{"compound": "Ca8IrIn2", "space_group": "C2/m", "method": "r²SCAN", "G-modulus [GPa]": 15.2, "Young's modulus E [GPa]": 38.9, "transverse contraction ratio": 0.28, "mass density [g/cm3]": 3.61, "bulk modulus B [GPa]": 29.8, "elastic anisotropy (universal index)": 0.54}
{"compound": "Ta7Cr", "space_group": "R-3m", "method": "r²SCAN", "G-modulus [GPa]": 70, "Young's modulus E [GPa]": 186}
{"compound": "Rb4P3", "space_group": "Cmcm", "method": "r2SCAN+rVV10", "G-modulus [GPa]": 11, "Young's modulus E [GPa]": 27}
{"compound": "AgCuF3", "space_group": "P21/c", "method": "r2SCAN+U+rVV10", "G-modulus [GPa]": 18, "Young's modulus E [GPa]": 52}
{"compound": "Li2CuGaAl2Ge6N12", "space_group": "Pc", "method": "r²SCAN", "G-modulus [GPa]": 104, "Young's modulus E [GPa]": 260}
{"compound": "Sc3InS6", "space_group": "C2/c", "method": "r²SCAN", "G-modulus [GPa]": 35, "Young's modulus E [GPa]": 87}
{"compound": "Hf2N2Te", "space_group": "Immm", "method": "r²SCAN", "G-modulus [GPa]": 59, "Young's modulus E [GPa]": 152}
{"compound": "ZrNb5C4", "space_group": "C2/m", "method": "r²SCAN", "G-modulus [GPa]": 108, "Young's modulus E [GPa]": 281, "transverse contraction ratio": 0.30, "mass density [g/cm3]": 7.43, "bulk modulus B [GPa]": 230, "elastic anisotropy (universal index)": 0.61}
{"compound": "LaZr2Ir2", "space_group": "I4/mmm", "method": "r²SCAN", "G-modulus [GPa]": 32.1, "Young's modulus E [GPa]": 89.1, "transverse contraction ratio": 0.39, "mass density [g/cm3]": 10.3, "bulk modulus B [GPa]": 132, "elastic anisotropy (universal index)": 0.71}
{"compound": "Mg2Ni2Ga3", "space_group": "C2/m", "method": "r²SCAN", "G-modulus [GPa]": 53.5, "Young's modulus E [GPa]": 135, "transverse contraction ratio": 0.26, "mass density [g/cm3]": 5.85, "bulk modulus B [GPa]": 92.1, "elastic anisotropy (universal index)": 0.84}
{"compound": "Pd2AuTe4", "space_group": "C2/m", "method": "r2SCAN+rVV10", "G-modulus [GPa]": 17.4, "Young's modulus E [GPa]": 48.4, "transverse contraction ratio": 0.39, "mass density [g/cm3]": 8.96, "bulk modulus B [GPa]": 71.5, "elastic anisotropy (universal index)": 0.37}
{"compound": "C18H42O2OsP2", "space_group": "P-1", "method": "r2SCAN+rVV10", "G-modulus [GPa]": 6.4, "Young's modulus E [GPa]": 16.4, "transverse contraction ratio": 0.27, "mass density [g/cm3]": 1.72, "bulk modulus B [GPa]": 11.5, "elastic anisotropy (universal index)": 2.6}
{"compound": "ZnGaPS", "space_group": "R3m", "method": "r²SCAN", "G-modulus [GPa]": 46.7, "Young's modulus E [GPa]": 118, "transverse contraction ratio": 0.26, "mass density [g/cm3]": 4.12, "bulk modulus B [GPa]": 82.1, "elastic anisotropy (universal index)": 0.61}
{"compound": "L21 Ru2VGe", "method": "r²SCAN", "G-modulus [GPa]": 120, "Young's modulus E [GPa]": 311, "transverse contraction ratio": 0.30, "mass density [g/cm3]": 10.1, "bulk modulus B [GPa]": 258, "elastic anisotropy (universal index)": 0.00}
{"compound": "CaHfO3", "space_group": "R-3", "method": "r²SCAN", "G-modulus [GPa]": 65, "Young's modulus E [GPa]": 170}
{"compound": "Rh7Pt3Sn2", "space_group": "P-3m1", "method": "r²SCAN", "G-modulus [GPa]": 83, "Young's modulus E [GPa]": 224}